First-principles data

Crystal, Space group, Functional, Result
brownmillerite dicalcium aluminate, -, r²SCAN, conventional cell volume (36 atoms) 406.1 Å³
orthorhombic CdZn3O4, "Amm2, #38", MACE-MPA-0 (machine-learned potential), conventional cell volume 226.5 Å³; number of formula units Z 2; volume per atom 14.16 Å³
cubic Fe (iron), "Fm-3m, #225", MACE-MPA-0 (machine-learned potential), conventional cell volume (4 atoms) 41.18 Å³
tetragonal SrMg2Ir2, "I4/mmm, #139", N12, conventional cell volume 207.4 Å³; number of atoms in the cell 10
cubic SiC2N4, "Pn-3m, #224", r²SCAN, conventional cell volume (14 atoms) 293.1 Å³
tetragonal Tl2PbF2I4, "I4/mmm, #139", r²SCAN, conventional cell volume (18 atoms) 602.9 Å³
orthorhombic PInO3, "Pnma, #62", SevenNet-l3i5 (machine-learned potential), conventional cell volume (Z = 4) 244.5 Å³
Ga2O3, P3121, MACE-MPA-0 (machine-learned potential), conventional cell volume 210.3 Å³; number of atoms in the cell 15
hexagonal Re4Tc, "P6_3/mmc, #194", r²SCAN, conventional cell volume (Z = 2) 146.4 Å³
tetragonal ScRu4Ge4, "I4/mmm, #139", r²SCAN, conventional cell volume 278.6 Å³; number of formula units Z 2; volume per atom 15.48 Å³
triclinic CaBi6O4(AsO4)4, "P-1, #2", r²SCAN, conventional cell volume (Z = 1) 447.9 Å³
trigonal GaAlN2, "P3m1, #156", PBEsol, conventional cell volume 43.77 Å³; number of formula units Z 1